Computed values

1. CrFeSb₂ in #164: GGA-PBEsol (remark: another spin order may be lower) magnetic moment per formula unit 2.52 μB
2. Li₅Hf₁₃N₁₆ in #10: r²SCAN magnetic moment 0.00 μB/formula unit
3. BeXeF₂ in #20: r2SCAN+rVV10 total moment μ_tot 0.00 μB per formula unit
4. NbZrCrN3 in I4mm: GGA-PBEsol total spin moment 0.00 μB/formula unit
5. CrFe₂Ru in #139: vdW-DF (remark: doubtful; another spin order may be lower) total moment μ_tot 1.35 μB per formula unit
6. SrMo₆Se₆ in #147: r2SCAN+rVV10 net magnetic moment per f.u. 0.00 μ_B
7. TcNi₂ in #71: r²SCAN total spin moment 0.00 μB per formula unit
8. MgRuPb₂O₆ in #12: HSE03 (remark: another spin order may be lower) net magnetic moment 2.0 μB/formula unit
9. NaCuO₂ in #14: r2SCAN+U total spin moment 0.00 μB/formula unit
10. CoC₂N₂SeS in #8: rVV10 (remark: another spin order may be lower) magnetic moment per formula unit 1.00 μB
11. NbIn₅Al in #189: r²SCAN magnetic moment 0.00 μB/formula unit
12. PbBi6Te10 in R-3m: r2SCAN+rVV10 net magnetic moment 0.00 μB/formula unit